DFT results

stannite copper cadmium tin selenide [I-42m] by DFT-PBE → unit-cell volume 406.6 Å³, number of formula units Z 2
AlSiP [P3m1] by MS2 → unit-cell volume 122.9 Å³, number of formula units Z 2
BaSI [C2/m] by r2SCAN+rVV10 → unit-cell volume 428.9 Å³, number of formula units Z 4
GaCu3Te4 [I-42m] by r2SCAN+rVV10 → unit-cell volume 410.1 Å³, number of atoms in the cell 16, volume per atom 25.63 Å³
L21 AlCrFe2 by DFT-r2SCAN → unit-cell volume 192.8 Å³, number of atoms in the cell 16
AlLa2Si2 [P4/mbm] by DFT-r2SCAN → unit-cell volume 237.2 Å³, number of formula units Z 2
LiSCN [Pnma] by DFT-r2SCAN → unit-cell volume 241.3 Å³, number of formula units Z 4, volume per atom 15.08 Å³
GaRuSr2 [R3m] by DFT-PBEsol → unit-cell volume (hexagonal axes) 380.7 Å³, number of formula units Z 3
NaLi2Bi [R3m] by DFT-PBEsol → unit-cell volume (hexagonal axes, Z = 3) 307.3 Å³
SrPr7Nb8O32 [C2] by DFT-r2SCAN → unit-cell volume (Z = 2) 1319 Å³
GaH2F [P4/mmm] by DFT-PBE → unit-cell volume 47.06 Å³, number of formula units Z 1, volume per atom 11.76 Å³
Ni2PdCo3 [P3m1] by MACE-MPA-0 (machine-learned potential) → unit-cell volume 70.95 Å³, number of atoms in the cell 6
Ni4PdCo [P3m1] by DFT-PBEsol → unit-cell volume (6 atoms) 67.44 Å³
Ti3Ta3Si4 [Amm2] by DFT-r2SCAN → unit-cell volume (20 atoms) 306.2 Å³, volume per atom 15.31 Å³
Ba3Ga2Si4 [C2/m] by DFT-r2SCAN → unit-cell volume (Z = 2) 469.4 Å³, volume per atom 26.08 Å³
PtNi2 [C2/m] by DFT-r2SCAN → unit-cell volume (Z = 8) 299.0 Å³